WPBr (space group P-6m2) by DFT (LDA) -> cell volume (Z = 2) 104.7 Å³
Ti2Ir2Co2CdGa (space group P-4m2, No. 115) by DFT-r2SCAN (remark: doubtful: the run may have ended in a false, metastable or unconverged electronic or spin state) -> cell volume (Z = 1) 111.4 Å³
hcp Hf by DFT-PBEsol -> conventional cell volume (2 atoms) 43.23 Å³
MgZn(CN2)2 (space group I212121, No. 24) by r2SCAN+rVV10 -> cell volume 421.1 Å³, number of formula units Z 4
CsGaH2 (space group Cmcm, No. 63) by DFT-r2SCAN -> volume of the unit cell 359.0 Å³, number of atoms in the cell 16
In3GaAl2P6 (space group P-4m2, No. 115) by PET-OMAD-S+D3(BJ) (machine-learned potential) -> unit-cell volume (12 atoms) 265.5 Å³
SrNb2CN2 (space group P63/mmc, No. 194) by DFT-r2SCAN -> volume of the unit cell 150.4 Å³, number of formula units Z 2
Sc2CoIn8 (space group P4/mmm, No. 123) by DFT-HSE06 -> volume of the unit cell 237.0 Å³, number of formula units Z 1
GeSb2Te4 (space group R3m, No. 160) by optB88-vdW -> unit cell volume (hexagonal axes, 21 atoms) 686.1 Å³
C9H13Cl2N3O4PtS (space group P-1, No. 2) by r2SCAN+rVV10 -> cell volume (66 atoms) 737.9 Å³, volume per atom 11.18 Å³
GaBN2 (space group P-4m2, No. 115) by DFT-HSE06 -> conventional cell volume 33.37 Å³, number of atoms in the cell 4
Mg2AgN (space group Cmcm, No. 63) by DFT-r2SCAN -> cell volume (16 atoms) 237.9 Å³
Ba2TiSnO6 (space group P4/mmm, No. 123) by DFT-r2SCAN -> unit cell volume 134.7 Å³, number of atoms in the cell 10
Y2Ni3PtGa2 (space group P3m1) by DFT-r2SCAN -> volume of the conventional unit cell 135.8 Å³, number of atoms in the cell 8
Nb2CP2 (space group C2/m, No. 12) by vdW-DF-cx -> cell volume (Z = 2) 138.3 Å³
C20H14N4 (space group P-1, No. 2) by PET-OMAD-S+D3(BJ) (machine-learned potential) -> conventional cell volume 354.4 Å³, number of formula units Z 1
Ca2InGa (space group Fm-3m) by DFT-r2SCAN -> cell volume 422.2 Å³, number of atoms in the cell 16
ordered In0.5Ga1.5NAs (space group R3m, No. 160) by DFT-PBEsol -> unit cell volume (hexagonal axes, 24 atoms) 424.9 Å³
Mg6TiS8 (space group Fm-3m, No. 225) by DFT-r2SCAN -> unit cell volume (Z = 4) 1105 Å³
Sr2PbSnO6 (space group C2/m) by optB88-vdW -> unit cell volume 296.2 Å³, number of formula units Z 2
Cd3Hg2Se5 (space group Imm2) by DFT-r2SCAN -> unit cell volume 584.3 Å³, number of formula units Z 2
Li2AgScBr6 (space group R3, No. 146) by r2SCAN+rVV10 -> cell volume (hexagonal axes, Z = 3) 745.2 Å³
InAl3BAs5 (space group R3m, No. 160) by DFT-r2SCAN -> unit cell volume (hexagonal axes, 30 atoms) 665.8 Å³
Nb2Co2GaBi (space group I-42d, No. 122) by MACE-MPA-0 (machine-learned potential) -> unit cell volume (24 atoms) 415.0 Å³
BiRuF7 (space group P21/c, No. 14) by r2SCAN+rVV10 -> unit cell volume 524.9 Å³, number of formula units Z 4, volume per atom 14.58 Å³
CaAg4P2 (space group R-3m) by DFT-r2SCAN -> unit-cell volume (hexagonal axes) 395.0 Å³, number of formula units Z 3
Sr3In2P4 (space group C2/c) by DFT-r2SCAN -> volume of the unit cell (Z = 4) 981.7 Å³
Ag2PbTe2 (space group P-3m1, No. 164) by r2SCAN+rVV10 -> unit cell volume 140.4 Å³, number of atoms in the cell 5, volume per atom 28.08 Å³
Ta4Rh (space group I4/m, No. 87) by MS0 -> conventional cell volume (Z = 2) 166.9 Å³, volume per atom 16.69 Å³
Ba4In (space group I4/m, No. 87) by r2SCAN+SOC -> unit cell volume 545.0 Å³, number of formula units Z 2, volume per atom 54.50 Å³
Cs4Mg2SnSi (space group Amm2, No. 38) by DFT-r2SCAN -> unit-cell volume 723.8 Å³, number of formula units Z 2
PrCu2Al3 (space group P6/mmm) by DFT-r2SCAN -> unit cell volume 103.5 Å³, number of formula units Z 1